formula, symmetry, method, log moment slope with log volume, hydrostatic bulk modulus [GPa]
Co4Zn3, I4/mmm, DFT-r2SCAN, 0.56, 150
CaY2Au, Cmcm, DFT-r2SCAN, -0.38, 40.1